Calculated properties

Task: estimate the HSE result for Mg3MnSe4 (space group No. 215).
Answer: calculated band gap 3.30 eV

Q: What does r²SCAN+rVV10 give for Zn2SnSe4 (space group No. 121) (at 600 K)?
A: The median free path (heat carriers) is 35 nm, the median speed (heat carriers) is 1.9 km/s and the median lifetime (heat carriers) is 17 ps.

Task: estimate the HSE result for MgZnCoF6(10-10) surface (space group No. 163) (ZnCoF4-terminated, with Mg2F4 beneath, from the bulk band edges).
Answer: surface ionization energy 6.94 eV

Task: estimate the r²SCAN result for ordered Ba0.5Sr0.5PtGa (space group No. 164).
Answer: states at the Fermi level per eV per atom of its element (Ba 5d) 0.51, states at the Fermi level per eV per atom of its element (Sr 4d) 0.37, states at the Fermi level per eV per atom of its element (Pt 5d) 0.22, states at the Fermi level per eV per atom of its element (Ga 4s) 0.053 and states at the Fermi level per eV per atom of its element (Ga 4p) 0.72

Q: What does r²SCAN+rVV10 give for ZnTe?
A: The bulk modulus is 52 GPa.
Measurements on ZnTe (F-43m) find a bulk modulus of 50.9 GPa.

Q: What does PET-OMAD-S (machine-learned potential) give for Sc4CdGa11 (space group No. 38) (close pair)?
A: The interaction energy of the pair (negative for attraction) is 0.001 eV.

Q: What does r²SCAN with spin–orbit coupling give for Cd2P3I (space group No. 15)?
A: The undoped carriers of each sign (900 K) is 1.5e+16 per cm³.

Q: What does r²SCAN shifted to the HSE06 gap with spin–orbit coupling give for FrBiCdCl6 (space group P312)?
A: The refractive index at long wavelengths is 1.81, the electronic permittivity is 3.26, the refractive index at 589 nm is 1.87, the birefringence at long wavelengths is 0.016, the birefringence at 589 nm is 0.021 and the Abbe number is 17.